Calculated properties

DFT (PBEsol) predicts that Rh<sub>2</sub>CoFe<sub>5</sub> (P4<sub>2</sub>/mmc) (remark: another spin order may be lower) has a net magnetic moment of 17.78 μB per formula unit. DFT (r2SCAN) gives FePt3 (C2/m) a total spin moment per formula unit of 0.00 μB. PBEsol+SOC gives VNbO4 (Cmm2) (remark: other calculations of this phase find no net moment) a total magnetic moment per formula unit of 1.99 μB. DFT (r2SCAN) predicts that TiGaAl2 (I4/mmm) has a net moment per formula unit of 0.00 μB. DFT (PBEsol) predicts that Fe6NiPtN2 (Fm-3m) (remark: another spin order may be lower) has a net magnetisation per formula unit of 15.65 μB. DFT (r2SCAN) gives Ga<sub>2</sub>Mg (P6<sub>3</sub>/mmc) a total magnetic moment of 0.00 μB/formula unit. r²SCAN+U gives CoMnO<sub>4</sub>H (P2<sub>1</sub>) a total magnetic moment of 0.00 μB per formula unit. DFT (r2SCAN) predicts that WInO<sub>4</sub> (C2/m) has a total magnetic moment of 0.00 μB per formula unit. HISS predicts that Y2TiAu6 (P6/mmm) (remark: another spin order may be lower) has a total magnetic moment per formula unit of 1.67 μB. DFT (r2SCAN) gives Os<sub>3</sub>Mn<sub>2</sub>Si (I4/mmm) (remark: the magnetic order is undecided) a net magnetic moment of 6.0 μB per formula unit. r²SCAN+U predicts that TiCuGdLaO<sub>6</sub> (P1) (remark: the magnetic order is undecided) has a total spin moment per formula unit of 7.0 μB. DFT (r2SCAN) predicts that Au<sub>2</sub>Pd<sub>9</sub>Co (P4/mmm) has a total magnetic moment per formula unit of 4.48 μB.